Calculated properties

Calculations on BaCa2WN4 (Pmn21) with r2SCAN yield a hole Frohlich coupling of 3.29, a hole polaron binding of 183 meV and a mean longitudinal polar phonon of 53 meV. With r2SCAN, we obtain for cubic Cs$_{2}$Ba$_{2}$(CO$_{3}$)$_{3}$ (No. 199) a hole Frohlich coupling of 13.8 and a mean longitudinal polar phonon of 35 meV. Calculations on orthorhombic vanadia (No. 62) with r2SCAN+rVV10 and r2SCAN yield a hole Frohlich coupling of 2.32, a hole polaron binding of 253 meV, a hole polaron mass of 4.9 m_e and a mean longitudinal polar phonon of 106 meV.